First-principles data

Q: What does r2SCAN meta-GGA give for tetragonal Y₂NiAl₇ (space group I4₁md)?
A: The real part of the dielectric function at 633 nm is -3.1 and the imaginary dielectric function ε2(633 nm) is 28.

Q: What does r2SCAN with HSE06 band edges give for a Cl atom occupying an O lattice site in trigonal Fr₃Lu(PO₄)₂ (space group P-3m1) (2d site at (1/3, 2/3, 0.87))?
A: The zero-phonon line energy E_ZPL for capture of a hole by the defect with charge 0 is 3.72 eV, the Franck–Condon relaxation energy on hole trapping by the 0 charge state is 2.65 eV, the average phonon energy for hole capture in charge state 0 is 44 meV, the lower bound on the Huang–Rhys factor S for hole capture in charge state 0 is 60.9, the classical nonradiative hole-trapping barrier (defect charge 0 before capture) is 0.11 eV and the emission peak energy for radiative hole capture in charge state 0 is 1.07 eV.

Q: What does r2SCAN + spin-orbit coupling give for tetragonal Hf₂Pd₂AlBi (space group I-42d) (remark: The undoped crystal's own electrons and holes change the coefficient by 10 μV/K or more up to 10¹⁹ per cm³ at 600 K and up to 10²⁰ at 900 K, and the second set's often at heavier doping and lower temperature too. Those values, of which some even have their sign reversed, hang on the gap, and on giving electrons and holes the same relaxation time. HSE06 gives these bands a gap of 0.56 eV)?
A: The intrinsic S at T = 300 K (DOS scattering model) is -702 μV/K, the intrinsic S at T = 600 K (DOS scattering model) is -341 μV/K and the intrinsic S at T = 900 K (DOS scattering model) is -229 μV/K.

Q: What does SCAN+rVV10 give for VMoFe2 (space group P4/mmm)?
A: The density of states within about 0.2 eV of the Fermi energy is 0.464 states/eV per atom and the Fermi velocity averaged over the Fermi surface is 4.054 10⁵ m/s.

Q: What does N12 give for rhombohedral ordered Cd₀.₄Zn₀.₆S₀.₄Te₀.₆ (space group R3m) (ε_biax = +2.4% in the (0001) plane)?
A: The atomic volume is 27.7 Å³/atom.

Q: What does HSE06 hybrid DFT give for hexagonal CeHICl (space group P6₃mc)?
A: The computed energy band gap is 4.11 eV.

Q: What does HSE06 hybrid DFT give for Ca2AlVO5 (space group Cm)?
A: The highest V on-site moment magnitude within atom-centered spheres is 1.47 μ_B.

Q: What does r2SCAN+rVV10 give for a neutral vacant Cd site in monoclinic HgCd₂Se₃ (space group Cc) (under Cd-rich growth conditions, 4a site at x = 0.5, y = 0.08, z = 0.5)?
A: The total magnetic moment change ΔM is 0.0 μ_B.

Task: estimate the r2SCAN meta-GGA result for tetragonal ordered Hf₀.₅Ti₀.₅Pd₃ (space group P4/mmm).
Answer: ΔEf -0.76 eV per atom

Task: estimate the r2SCAN+rVV10 result for hexagonal Sc₂Se (space group P6₃/mmc).
Answer: ΔEf -1.14 eV per atom

Q: What does r2SCAN meta-GGA give for tetragonal ordered LaZn₂In₁.₅Al₀.₅ (space group P-4m2)?
A: The ΔEf is -0.47 eV per atom.

Q: What does r2SCAN+rVV10 give for tetragonal BiGaTeCl₄ (space group I-4)?
A: The atomic volume is 30.6 Å³/atom.

Q: What does r2SCAN meta-GGA give for hexagonal Y₃Mg₃CuZn₂ (space group P-62m)?
A: The C11 is 95.7 GPa, the C12 is 33.5 GPa, the C13 is 52.6 GPa, the C33 is 76.2 GPa and the C44 is 53.6 GPa.

Q: What does r2SCAN meta-GGA give for rhombohedral CoNiSe₃ (space group R-3)?
A: The ΔEf is -0.29 eV per atom.

Task: estimate the r2SCAN meta-GGA result for orthorhombic Sr₃Pt₃Zn (space group Cmcm).
Answer: bulk modulus 66 GPa

Q: What does r2SCAN meta-GGA give for CaCO₃-IIIb?
A: The vibrational Helmholtz free energy at 50 K is 101 meV per atom, the vibrational Helmholtz free energy at 100 K is 100 meV per atom, the vibrational Helmholtz free energy at 200 K is 91 meV per atom, the vibrational Helmholtz free energy at 298 K is 76 meV per atom, the vibrational Helmholtz free energy at 600 K is -1 meV per atom and the vibrational Helmholtz free energy at 1000 K is -152 meV per atom.

Task: estimate the r2SCAN+rVV10 result for trigonal SrCa₂Se₃ (space group P-3m1) (at T = 600 K).
Answer: κ_lat (a axis) 4.3 W/(m·K), lattice thermal conductivity along [010] 4.3 W/(m·K) and lattice thermal conductivity κl in the c direction 4.3 W/(m·K)

Q: What does r2SCAN+rVV10 give for Ag2HgTeBr2 (space group Cmc21)?
A: The EFG Vzz (Ag) is 7.54 ×10²¹ V/m², the EFG Vzz (Te) is -37.3 ×10²¹ V/m², the quadrupole asymmetry parameter for tellurium is 0.28, the EFG Vzz (Br) is 6.58 ×10²¹ V/m² and the quadrupole asymmetry parameter for bromine is 0.80.

Task: estimate the r2SCAN + spin-orbit coupling result for tetragonal Fe₆Zn₂C (space group P4/mmm).
Answer: magnetic anisotropy energy density 1.02 MJ/m³, anisotropy energy E_ani 0.11 meV per magnetic atom, magnetic hardness parameter √(K/(μ₀M_s²)) 0.68, theoretical limit of the magnetic energy product (BH)_max 546 kJ/m³ and spin magnetization μ₀M 1.66 T

Task: estimate the r2SCAN+rVV10 result for Ag2MnAlTe4 (space group I-4).
Answer: volume magnetization μ0M 0.19 T and spin polarization at the Fermi level 100 %

Q: What does HISS give for tetragonal ordered Mg₀.₅Zn₀.₅S (space group I-42d) (+3% uniaxial deformation along [110], cell otherwise fixed)?
A: The computed minimum direct energy gap is 4.283 eV, the strain energy is 6.565 meV per atom and the longitudinal stress in uniaxial tension (+) or compression (−) is 3.278 GPa.

Q: What does r2SCAN meta-GGA give for tetragonal Lu₅Sn₃O (space group I4/mcm)?
A: The 5p orbital population per Sn atom (occupied states) is 3.2, the normalized first moment of the occupied Sn 5p projected density of states about EF is -2.52 eV, the 2p orbital population per O atom (occupied states) is 4.8 and the normalized first moment of the occupied O 2p projected density of states about EF is -6.45 eV.

Q: What does r2SCAN meta-GGA give for orthorhombic TlBa₂F₈ (space group Imm2)?
A: The nearest-neighbour bond length d(Tl–F) is 2.16 Å, the smallest fluorine–fluorine separation d_min is 2.58 Å and the nearest-neighbour bond length d(Ba–F) is 2.66 Å.

Q: What does r2SCAN meta-GGA give for hexagonal YRhSb (space group P-62m)?
A: The ρλ along the worst axis is 36.6 ×10⁻¹⁶ Ω m².